Computed values

When Lu2Si2O7 (space group C2/m) is calculated with DFT (PBEsol), the cell volume V (Z = 2) is 276.4 Å³ and the volume per atom is 12.56 Å³.

We ran DFT (PBEsol) on NbTaLiNaO6 (space group R3) and found that its unit cell volume (hexagonal axes, 30 atoms) is 339.3 Å³ and its volume per atom is 11.31 Å³.

We ran PBE+D3(BJ) on Zn2PBr (space group R3m) and found that its volume of the conventional unit cell (hexagonal axes, Z = 3) is 279.8 Å³.

We ran PBE+U on GaAg2Mn3O8 (space group P2/c) and found that its unit-cell volume (Z = 2) is 334.9 Å³ and its volume per atom is 11.96 Å³.